{"compound": "NbPtZn", "space_group": "Immm", "method": "DFT-r2SCAN", "EFG tensor eigenvalue V_zz for Nb [×10²¹ V/m²]": -2.09, "abs(C_Q) for Nb [MHz]": 16.2, "maximum niobium nuclear quadrupole resonance (NQR) frequency [MHz]": 2.56, "EFG tensor eigenvalue V_zz for Zn [×10²¹ V/m²]": -2.77, "EFG asymmetry (Zn)": 0.37}
{"compound": "InN3O9", "space_group": "Cc", "system": "F dopant on an O site (F_O), site 4a at 0.04 0.33 0.81", "method": "r2SCAN with HSE06 band edges", "E_ZPL (hole capture, initial charge -1) [eV]": 2.76, "classical barrier for nonradiative hole capture in charge state -1 [eV]": 0.17}
{"compound": "InNb6Te8", "space_group": "P-6", "method": "DFT-r2SCAN", "small-sphere absorption in water over the 400–700 nm range [μm²/μm³]": 9.4, "small-sphere absorption in water over the 700–1350 nm range [μm²/μm³]": 3.0}
{"compound": "Zn2Ir2Ba", "space_group": "I4/mmm", "method": "DFT-r2SCAN", "450 nm reflectance [%]": 53, "550 nm reflectance [%]": 57, "633 nm reflectance [%]": 60, "650 nm reflectance [%]": 59}
{"compound": "Cu3NiLa4", "space_group": "Pm", "method": "DFT-r2SCAN", "unscreened free-electron (Drude) plasma energy [eV]": 3.01, "lowest of the three principal unscreened plasma energies [eV]": 2.85, "lowest-energy plasmon [eV]": 11.40, "−ε_1/ε_2 at 633 nm": 0.45, "solar absorptance α_s (opaque) [%]": 38, "T_vis of a 10 nm film [%]": 27}
{"compound": "ZnCa5O6", "space_group": "C2/m", "method": "r2SCAN + SOC", "spin-orbit-induced spin splitting in the valence band [meV]": 0.00, "α (VB spin splitting) [eV Å]": 0.00, "spin splitting Δ_CB [meV]": 0.00, "conduction-band spin-splitting constant α [eV Å]": 0.00}
{"compound": "CuMg4Sc5", "space_group": "P4/mmm", "method": "DFT-r2SCAN", "plasma frequency ω_p [eV]": 3.40, "rms electron group velocity at E_F [×10⁵ m/s]": 3.45, "λ × ρ_0 [×10⁻¹⁶ Ω m²]": 16.2, "plasma frequency along the direction where it is lowest [eV]": 3.30, "Drude plasma energy (maximum over directions) [eV]": 3.45, "ρ_0λ along the best axis [×10⁻¹⁶ Ω m²]": 16.0}
{"compound": "TaHf4C4N", "space_group": "I4/m", "method": "DFT-r2SCAN", "volume per atom [Å3/atom]": 12}
{"compound": "Zn23Y6P", "space_group": "Fm-3m", "method": "DFT-r2SCAN", "DOS at the Fermi level [per eV per atom]": 0.32}
{"compound": "Ag2PtPd6", "space_group": "C2/m", "method": "DFT-r2SCAN", "B_0 [GPa]": 166}
{"compound": "(001) SrO2 surface", "space_group": "I4/mmm", "method": "r2SCAN+U+rVV10", "surface ionization potential (IP) [eV]": 5.1}
{"compound": "Ca2AsI", "space_group": "R-3m", "method": "r2SCAN + SOC", "Seebeck coefficient S of the undoped material at 900 K [uV/K]": -748}
{"compound": "Ga3CoMg2", "space_group": "Cmcm", "method": "DFT-r2SCAN", "remark": "the magnetic order is undecided", "maximum local magnetic moment [Bohr magnetons]": 0.77, "J_s [T]": 0.00, "magnitude of the spin polarisation P at the Fermi energy [%]": 0.00, "ferromagnetic stabilization energy relative to the lowest competing magnetic order [meV per magnetic atom]": -3}
{"compound": "hollandite-type Cr4KO8", "method": "r2SCAN+U", "magnetization M [Bohr magnetons per atom]": 0.7, "lab value": "saturation moment per atom 0.68 μB"}
{"compound": "(010) V2Mn2CsO7Cl surface", "space_group": "Pma2", "system": "terminated by half a layer of Mn2Cl2 over Cs, from the bulk band edges", "method": "DFT-HSE06", "surface ionization potential (IP) [eV]": 6.4}
{"compound": "(100) SnPt2Y2 surface", "space_group": "P4/mbm", "system": "3.8 Å film", "method": "DFT (LDA)", "remark": "doubtful: it includes the strain energy of another functional's geometry", "γ_surf [J/m2]": 1.6}
{"compound": "SrRhPtGa2", "space_group": "I-4m2", "method": "DFT-r2SCAN", "4p orbital population per Ga atom (occupied states)": 2.3, "band center ε_4p − E_F of occupied Ga states [eV]": -2.96}
{"compound": "Ni2P2O7", "space_group": "C2/m", "method": "r2SCAN+U", "computed minimum vertical gap between the valence and conduction bands [eV]": 4.11}
{"compound": "(10-10) Cu6GeWS8 surface", "space_group": "P6_3mc", "system": "terminated by half a layer of Cu4S4 over CuWS2", "method": "DFT-r2SCAN", "γ_surf [J/m2]": 0.4}
{"compound": "Bi2P4O13", "space_group": "C2/c", "system": "interstitial Li", "method": "r2SCAN with HSE06 band edges", "donor level (0/+) above E_v [eV]": 4.78, "donor level (0/+) below E_c [eV]": 1.55}
{"compound": "ZnCuTi2", "space_group": "Fm-3m", "method": "DFT-r2SCAN", "local magnetic moment on Ti [Bohr magnetons]": 0.61, "local magnetic moment on Cu [Bohr magnetons]": 0.08}
{"compound": "Sc2YS3", "space_group": "P-3m1", "method": "DFT-r2SCAN", "mean density of states in a window of roughly ±0.2 eV centred on E_F [states/eV per atom]": 0.473, "G_H [GPa]": 55.89, "Young's modulus (Voigt–Reuss–Hill average) [GPa]": 142.1, "second-order elastic constant C11 [GPa]": 173.2, "second-order elastic constant C12 [GPa]": 54.66, "second-order elastic constant C13 [GPa]": 81.37}
{"compound": "CdNa2Cl4", "space_group": "Pbam", "system": "holes", "method": "r2SCAN + SOC", "thermoelectric power at 600 K and a carrier density of 1e+18 cm⁻³ [uV/K]": 815, "thermoelectric power at 600 K and a carrier density of 1e+19 cm⁻³ [uV/K]": 617, "thermoelectric power at 600 K and a carrier density of 1e+20 cm⁻³ [uV/K]": 419, "thermoelectric power at 600 K and a carrier density of 1e+21 cm⁻³ [uV/K]": 222}
{"compound": "Ti2HfCN2", "space_group": "Imm2", "method": "DFT-r2SCAN", "room-temperature resistivity [μΩ·cm]": 18}